triclinic NaMn11Ge11O36C [P1] was studied in HSE (remark: the magnetic order is undecided), where its M_tot per f.u. equals 4.00 Bohr magnetons.
Within r²SCAN, hexagonal W3TaC4 [P-6m2] is found to have a net magnetisation of 0.00 μB per formula unit.
orthorhombic SnPdDy [Pnma] was studied in r²SCAN (remark: 4f moments left out), where its total magnetic moment per formula unit equals 0.00 μB.
tetragonal RbBF4 [I4_1/amd] was studied in r2SCAN0, where its M_tot per f.u. equals 0.00 Bohr magnetons.